DFT results

Task: estimate the r2SCAN meta-GGA result for LaCo<sub>2</sub>Zn<sub>3</sub> (Pmma, orthorhombic).
Answer: mean Bader charge (La) 1.37 e, mean Bader charge (Co) -0.33 e and mean Bader charge (Zn) -0.24 e

Q: What does r2SCAN meta-GGA give for SrCa<sub>2</sub>Zn<sub>2</sub>In<sub>2</sub> (R-3m, rhombohedral)?
A: The mean Bader charge (Sr) is 1.39 e, the mean Bader charge (Ca) is 1.28 e, the mean Bader charge (Zn) is -0.61 e and the mean Bader charge (In) is -1.36 e.

Task: estimate the r2SCAN meta-GGA result for Mg<sub>6</sub>InGa<sub>2</sub> (Immm, orthorhombic).
Answer: mean Bader charge (Mg) 1.35 e, mean Bader charge (In) -2.91 e and mean Bader charge (Ga) -2.59 e

Q: What does r2SCAN+rVV10 give for KAuSe (Cmcm, orthorhombic)?
A: The mean Bader charge (K) is 0.81 e, the mean Bader charge (Au) is -0.17 e and the mean Bader charge (Se) is -0.64 e.

Q: What does r2SCAN meta-GGA give for CaFeSi2 (P21/m)?
A: The mean Bader charge (Ca) is 1.35 e, the mean Bader charge (Fe) is -0.16 e and the mean Bader charge (Si) is -0.59 e.

Q: What does r2SCAN meta-GGA give for Sc<sub>4</sub>Ta<sub>2</sub>Al<sub>3</sub>C<sub>3</sub> (C2/c, monoclinic)?
A: The mean Bader charge (Sc) is 1.58 e, the mean Bader charge (Ta) is 1.21 e, the mean Bader charge (Al) is -0.84 e and the mean Bader charge (C) is -2.08 e.

Q: What does r2SCAN meta-GGA give for Ca2AgTaO6 (P21/m)?
A: The mean Bader charge (Ag) is 1.17 e, the mean Bader charge (Ca) is 1.61 e, the mean Bader charge (Ta) is 2.99 e and the mean Bader charge (O) is -1.23 e.

Q: What does r2SCAN+rVV10 give for FeTaTe<sub>5</sub> (Cmcm, orthorhombic)?
A: The mean Bader charge (Fe) is 0.44 e, the mean Bader charge (Ta) is 1.37 e and the mean Bader charge (Te) is -0.36 e.

Q: What does r2SCAN+rVV10 give for Ba<sub>6</sub>SbPo<sub>2</sub>I<sub>3</sub> (C2/m, monoclinic)?
A: The mean Bader charge (Ba) is 1.28 e, the mean Bader charge (Sb) is -1.94 e, the mean Bader charge (Po) is -1.46 e and the mean Bader charge (I) is -0.94 e.

Q: What does r2SCAN meta-GGA give for K<sub>3</sub>NpO<sub>4</sub>(O<sub>2</sub>)<sub>2</sub> (P2<sub>1</sub>/c, monoclinic)?
A: The mean Bader charge (K) is 0.88 e, the mean Bader charge (Np) is 2.88 e and the mean Bader charge (O) is -0.69 e.

Task: estimate the r2SCAN meta-GGA result for La<sub>2</sub>Zn<sub>7</sub>Ge (P-4m2, tetragonal).
Answer: mean Bader charge (La) 1.50 e, mean Bader charge (Zn) -0.33 e and mean Bader charge (Ge) -0.69 e

Task: estimate the r2SCAN meta-GGA result for Ta2Nb4C3S3 (C2/c).
Answer: mean Bader charge (Ta) 1.77 e, mean Bader charge (Nb) 1.51 e, mean Bader charge (C) -1.93 e and mean Bader charge (S) -1.27 e

Q: What does r2SCAN meta-GGA give for Ba<sub>4</sub>Au<sub>3</sub>Ga (Pmm2, orthorhombic)?
A: The mean Bader charge (Ba) is 1.16 e, the mean Bader charge (Au) is -1.27 e and the mean Bader charge (Ga) is -0.84 e.

Q: What does r2SCAN meta-GGA give for PtGaGe (F-43m)?
A: The mean Bader charge (Pt) is -1.20 e, the mean Bader charge (Ga) is 0.75 e and the mean Bader charge (Ge) is 0.45 e.

Q: What does r2SCAN meta-GGA give for CsLiWO<sub>4</sub> (Cc, monoclinic)?
A: The mean Bader charge (Cs) is 0.90 e, the mean Bader charge (Li) is 0.90 e, the mean Bader charge (W) is 2.92 e and the mean Bader charge (O) is -1.18 e.

Task: estimate the r2SCAN meta-GGA result for Zn<sub>4</sub>MnOS<sub>4</sub> (Cm, monoclinic).
Answer: mean Bader charge (Zn) 1.04 e, mean Bader charge (Mn) 1.21 e, mean Bader charge (O) -1.26 e and mean Bader charge (S) -1.03 e

Q: What does r2SCAN meta-GGA give for LaCr<sub>4</sub>C<sub>4</sub> (I4/m, tetragonal)?
A: The mean Bader charge (La) is 1.60 e, the mean Bader charge (Cr) is 1.18 e and the mean Bader charge (C) is -1.58 e.

Task: estimate the r2SCAN meta-GGA result for Ba<sub>2</sub>GaNbO<sub>6</sub> (Fm-3m, cubic).
Answer: mean Bader charge (Ba) 1.58 e, mean Bader charge (Ga) 2.00 e, mean Bader charge (Nb) 2.81 e and mean Bader charge (O) -1.33 e

Task: estimate the r2SCAN meta-GGA result for Sc<sub>3</sub>Zn<sub>3</sub>N (Fd-3m, cubic).
Answer: mean Bader charge (Sc) 1.54 e, mean Bader charge (Zn) -0.81 e and mean Bader charge (N) -2.01 e

Q: What does r2SCAN+U give for La<sub>2</sub>Np<sub>2</sub>O<sub>9</sub> (P-1, triclinic)?
A: The mean Bader charge (La) is 2.24 e, the mean Bader charge (Np) is 2.83 e and the mean Bader charge (O) is -1.13 e.

Task: estimate the r2SCAN+U result for CaCuO2 (C2/m).
Answer: mean Bader charge (Ca) 1.54 e, mean Bader charge (Cu) 1.09 e and mean Bader charge (O) -1.32 e

Q: What does r2SCAN meta-GGA give for Y<sub>3</sub>Ga<sub>11</sub> (Immm, orthorhombic)?
A: The mean Bader charge (Y) is 1.59 e and the mean Bader charge (Ga) is -0.43 e.

Task: estimate the r2SCAN meta-GGA result for Ca<sub>6</sub>Rh<sub>2</sub>Pt (Immm, orthorhombic).
Answer: mean Bader charge (Ca) 1.18 e, mean Bader charge (Rh) -2.32 e and mean Bader charge (Pt) -2.43 e

Q: What does r2SCAN meta-GGA give for Cs7Au5H2 (Immm)?
A: The mean Bader charge (Cs) is 0.71 e, the mean Bader charge (Au) is -0.85 e and the mean Bader charge (H) is -0.34 e.

Task: estimate the r2SCAN meta-GGA result for Mg<sub>5</sub>ZnGa (P4/mmm, tetragonal).
Answer: mean Bader charge (Mg) 1.05 e, mean Bader charge (Zn) -2.76 e and mean Bader charge (Ga) -2.47 e

Q: What does r2SCAN meta-GGA give for Sc<sub>6</sub>Zn<sub>2</sub>Al (Immm, orthorhombic)?
A: The mean Bader charge (Sc) is 1.08 e, the mean Bader charge (Zn) is -1.95 e and the mean Bader charge (Al) is -2.57 e.

Q: What does r2SCAN meta-GGA give for Sr3Pb(CO3)4 (R32)?
A: The mean Bader charge (Sr) is 1.70 e, the mean Bader charge (Pb) is 1.53 e, the mean Bader charge (C) is 2.36 e and the mean Bader charge (O) is -1.34 e.

Q: What does r2SCAN meta-GGA give for Mg<sub>2</sub>Au<sub>8</sub>Zn (Immm, orthorhombic)?
A: The mean Bader charge (Mg) is 1.65 e, the mean Bader charge (Au) is -0.50 e and the mean Bader charge (Zn) is 0.66 e.

Q: What does r2SCAN+rVV10 give for SnIr2Te6 (C2/m)?
A: The mean Bader charge (Sn) is 0.70 e, the mean Bader charge (Ir) is -0.39 e and the mean Bader charge (Te) is 0.01 e.

Task: estimate the r2SCAN meta-GGA result for BaNi<sub>5</sub>Si<sub>2</sub> (Immm, orthorhombic).
Answer: mean Bader charge (Ba) 1.17 e, mean Bader charge (Ni) -0.34 e and mean Bader charge (Si) 0.27 e

Task: estimate the r2SCAN meta-GGA result for Y<sub>3</sub>Pd<sub>2</sub>Au (Cmmm, orthorhombic).
Answer: mean Bader charge (Y) 1.68 e, mean Bader charge (Pd) -1.65 e and mean Bader charge (Au) -1.75 e

Task: estimate the r2SCAN meta-GGA result for Zr2CBi (R-3m).
Answer: mean Bader charge (Zr) 1.60 e, mean Bader charge (C) -2.26 e and mean Bader charge (Bi) -0.93 e